First-principles data

r²SCAN+U run on NiInGaF6 [P312] finished: magnetic moment = 0.22 Bohr magnetons per atom
DFT-r2SCAN run on LiNb2O5 [No. 63] finished: magnetic moment = 0.00 Bohr magnetons per atom
DFT-r2SCAN run on Sr4CaYCu4Ga2O14 [No. 5] finished: magnetic moment = 0.00 Bohr magnetons per atom
PBEsol+SOC run on Cu2MoBr6 [R-3], +1.2% biaxial strain in the (0001) plane finished: magnetic moment = 0.22 Bohr magnetons per atom
DFT-r2SCAN run on LaCoNi2 [No. 160] finished: magnetic moment = 0.51 Bohr magnetons per atom
DFT-r2SCAN run on Ca2MnNi4As3 [No. 115] finished: magnetic moment = 0.00 Bohr magnetons per atom
r²SCAN+U run on ilmenite-type NiMnO3 finished: magnetic moment = 0.20 Bohr magnetons per atom [measured: saturation moment per atom 0.088 μB (298 K, room temperature, not ground state)]
r²SCAN+rVV10 run on Rb2GeO2S [No. 15] finished: magnetic moment = 0.00 Bohr magnetons per atom